First-principles data

formula; symmetry; case; theory; result
AgGaSiSe4; I-4; F on Se's site; r²SCAN+rVV10 with HSE06 band edges; "charge-state transition level (-/+) referenced to the VBM 1.42 eV; charge-state transition level (-/+) under the CBM 1.22 eV"
HfTiPtS6; Cm; -; r²SCAN+rVV10; "ρ 5.557 g/cm³; nearest-neighbor distance averaged over all atoms 2.407 Å; unit-cell edge length a 13.24 Å; b-axis lattice constant 3.531 Å; cell parameter along the c axis 8.192 Å; lattice angle β of the conventional cell 106.8 degrees"
BaTi2O5; Pnma, #62; -; DFT-r2SCAN; "effective hole mass parallel to b 2.5 m_e; mh* along a 9.2 m_e; m*h,∥c 16 m_e"
BaNbVO6; P3, #143; at a temperature of 300 K; DFT-r2SCAN; "cubic-to-harmonic force ratio in percent at classical thermal displacements 14; % of heat-carrying phonon scattering from 4ph processes 9; 100 × κC/(κP + κC) 14"